r2SCAN with HSE06 band edges run on chalcopyrite AgGaS2 (I-42d), Ga on S's site (remark: further charges may be stable) finished: emission bandwidth at room temperature for hole capture by a center of charge 0 = 0.28 eV
r2SCAN+rVV10 run on C2/m CuAl(11-2) on I41/amd HfSiO4(101) (remark: this method failed a lab check: work of separation) finished: work of separation per unit area = 1.56 J/m^2
r2SCAN with spin–orbit coupling run on VCo2Zn (Fm-3m) finished: Co orbital moment for magnetization along the c axis = 0.044 μB, mL(Co) with spins along the a direction = 0.044 μB
r2SCAN run on Rh3Ge (I4/mcm) finished: ε′(633 nm) = -4.9, Im(ε) at 633 nm = 36
r2SCAN+rVV10 with HSE06 band edges run on Mg3Te2Se (Cc), Mn on Mg's site, site 4a at 0.03 0.42 0.02 (remark: further charges may be stable) finished: no. of unpaired e⁻ (charge +1) = 4, no. of unpaired e⁻ (charge 0) = 5
r2SCAN+rVV10 run on AuAlTe2 (Cc) finished: electron effective mass in a direction tilted 2 degrees from the perpendicular to the ab plane = 0.22 m_0, me*[010] = 0.92 m_0, conduction-band effective mass at 2° from the a axis = 0.96 m_0
r2SCAN+U+rVV10 run on Cr9Si2O15(CH3)2(BO3) (P3) finished: largest atomic magnetic moment = 2.38 μB, net magnetization = 0.00 T, ferromagnetic stabilization energy relative to the lowest competing magnetic order = -89 meV per magnetic atom
r2SCAN run on AgBi2PtO6 (R3) finished: platinum 5d occupation number per atom = 7.5, centroid of the occupied Pt 5d PDOS (EF = 0) = -4.50 eV, oxygen 2p occupation number per atom = 4.9, centroid of the occupied O 2p PDOS (EF = 0) = -3.91 eV
r2SCAN run on InGa5P6 (Pmm2), neutral P_Ga defect (site 3 of 3), 24 atoms per supercell finished: computed largest energy gap near the Fermi level = 0.278 eV, computed E_LUMO − E_HOMO = 0.000 eV
r2SCAN+U run on Pb2MgFeO6 (R3) finished: lead 6s occupation number per atom = 1.2, centroid of the occupied Pb 6s PDOS (EF = 0) = -7.54 eV, lead 6p occupation number per atom = 0.9, centroid of the occupied Pb 6p PDOS (EF = 0) = -4.40 eV, iron 3d occupation number per atom = 5.6, centroid of the occupied Fe 3d PDOS (EF = 0) = -6.42 eV
HSE06 run on InP10N17 (Cm) finished: formation energy from the elements = -0.3 eV/atom
r2SCAN run on In3Ga2P2Sb3 (R3m), -1% uniaxial strain along [0001] finished: volume = 29 Å³ per atom
r2SCAN+U run on Pb2NiPdO6 (R3) finished: in-plane (ab) electron effective mass = 2.0 m_0, electron mass parallel to the c-axis = 3.8 m_0
r2SCAN+U run on CaNiO3 (R-3c) finished: electric field gradient Vzz at Ca = 2.24 ×10²¹ V/m², EFG asymmetry parameter η at the Ca site = 0.00, magnitude of the Ca quadrupole coupling constant = 2.21 MHz, highest ν_NQR(Ca) = 0.474 MHz, electric field gradient Vzz at Ni = -0.94 ×10²¹ V/m², EFG asymmetry parameter η at the Ni site = 0.00
r2SCAN+rVV10 run on RbCeMnS3 (Cmcm) finished: m*_DOS (electrons) = 6.0 m_0, CB effective density of states at room temperature = 3.7e+20 cm⁻³, gap to the next-higher conduction band in the same spin channel = 0.07 eV, m*_DOS,h = 25 m_0, effective DOS Nv (T = 300 K) = 3.2e+21 cm⁻³, splitting between the top valence band and the next same-spin band = 0.00 eV
r2SCAN run on Cu2Al6O5(BO3)4 (Cm), 600 K finished: lattice thermal conductivity (kL) = 1.8 W/m·K, kL (no isotope scattering) = 1.8 W/m·K, lattice thermal conductivity at a grain size of 100 nm = 1.7 W/m·K, lattice component of thermal diffusivity = 0.57 mm²/s, constant-volume heat capacity = 3.20 MJ/(m³ K), heat-capacity-weighted relative anharmonic linewidth (% of phonon frequency) = 6.7